Computed values

B2CoIr5Mg2 (No. 127) | r2SCAN | mean onsite force constant of the magnesium atoms: 102 N/m | mean onsite force constant of the cobalt atoms: 183 N/m | mean onsite force constant of the iridium atoms: 237 N/m | mean onsite force constant of the boron atoms: 179 N/m
MgCdPb2O4 (Pmm2), on the lattice of MgCdSn2O4 | rev-vdW-DF2 (remark: doubtful) | electron band mass: 0.49 mₑ
CuGaPt2 (No. 139) | r2SCAN (remark: metallic, and in good metals electrons carry most of the heat) | Pugh's ratio B/G: 3.16 | longitudinal elastic wave velocity (v_l): 4.42 km/s | transverse wave speed c_T: 2.09 km/s | Debye-averaged speed of sound: 2.35 km/s | Debye temperature T_D: 291 K | minimum lattice thermal conductivity κ_min: 0.83 W m⁻¹ K⁻¹
beta-silver monoiodide | r²SCAN+rVV10 | square root of the c-axis mean-square displacement (MSD) of Ag at 298 K: 0.282 angstrom | root-mean-square displacement of silver perpendicular to the c axis at 298 K: 0.286 angstrom | square root of the c-axis mean-square displacement (MSD) of I at 298 K: 0.232 angstrom | root-mean-square displacement of iodine perpendicular to the c axis at 298 K: 0.236 angstrom
La5NO2S4 (No. 12), C_O defect, site 4i at 0.5 0 0.09, in the growth that favours it most | r²SCAN with HSE06 band edges (remark: further charges may be stable) | energy of formation for net charge +1 with the electron chemical potential at the VBM: 2.42 eV | energy of formation for net charge 0 with the electron chemical potential at the VBM: 3.43 eV | energy of formation for net charge -1 with the electron chemical potential at the VBM: 4.49 eV | energy of formation for net charge -2 with the electron chemical potential at the VBM: 6.08 eV
Y6WO12 (R-3), O 1s core level, reference: IrO2, in space group 136 | r2SCAN | core-level-to-VBM binding energy difference: 527.71 eV | core-level shift: -2.29 eV | initial-state core-level shift: -3.84 eV | core-hole screening contribution to the binding energy shift: 1.55 eV
lanthanum oxide iodide (LaOI) (No. 129) | r²SCAN+rVV10 | La RMS displacement per axis at 0 K: 0.034 angstrom | O RMS displacement per axis at 0 K: 0.057 angstrom | I RMS displacement per axis at 0 K: 0.043 angstrom
BPd3Sr (No. 74), on the lattice of SrNi3B | GAM | density of states within about 0.2 eV of the Fermi energy: 0.292 states/eV per atom
ScNbO4 (Cmmm), -0.8% uniaxial strain along [100] | G0W0+BSE | lowest direct exciton binding energy: 0.589 eV | real part of the complex refractive index at 589 nm with excitonic effects: 2.377
In3Sb3Ti10 (No. 189) | the Boltzmann equation for a metal (on r²SCAN's electron-phonon coupling, with PBEsol's spin-orbit correction) | r2SCAN electron mean free path at 300 K, including any spin-orbit correction: 2.9 nm | r2SCAN electron-phonon resistivity at 300 K, SOC-corrected where applicable: 109.98 uOhm cm | ρ(300 K) for 8 nm × 8 nm wire (r2SCAN, SOC-corrected where applicable): 67.1 uOhm cm | electron mean free time in the Drude model at 300 K: 12.6 fs | resistivity anisotropy ρ_max/ρ_min (r2SCAN, with any spin-orbit correction): 3.45 | r2SCAN electron-phonon resistivity at 300 K in the lowest-resistivity direction, including any SOC correction: 57.89 uOhm cm
HfWCr4 (F-43m), neutral W vacancy, 24-atom cell, from the pure elements | MACE-MPA-0 (machine-learned potential) | defect formation energy: 3.40 eV
Al5LaNi2 (No. 71) | r2SCAN | shortest Ni–Al bond length: 2.27 angstrom | shortest La–Ni bond length: 3.26 angstrom
(010) AgFe2Mo3O12 surface (No. 2), O termination above O and AgO | r²SCAN+U | E_surf: 0.28 J m⁻²
TaRu(110)/Ag2ZnSiO4(010) | r²SCAN+rVV10 with HSE06 band edges (remark: this method failed a lab check: a barrier's change between two metals on one substrate) | electron Schottky barrier: 0.04 eV | hole Schottky barrier: 2.14 eV
As6Ca8Sr (No. 148), O_As defect | r²SCAN+rVV10 with HSE06 band edges | zero-phonon energy for hole capture at a centre of charge 0: 1.44 eV | relaxation energy for hole capture in charge state 0: 0.60 eV | average phonon energy ⟨ħω⟩ for hole trapping at a defect of charge 0: 28 meV | Huang–Rhys factor (lower bound) for hole capture in the 0 charge state: 21.4 | classical hole capture barrier (q = 0): 0.29 eV | emission peak energy for radiative hole capture in charge state 0: 0.84 eV
Cl6CsPu (No. 12) | r²SCAN+rVV10 shifted to the HSE06 gap | index of refraction at 589 nm along a principal axis tilted 24° from a: 1.99 | refractive index at 589 nm for light polarized along b: 2.01 | n (λ = 589 nm, E at 52° to c): 2.02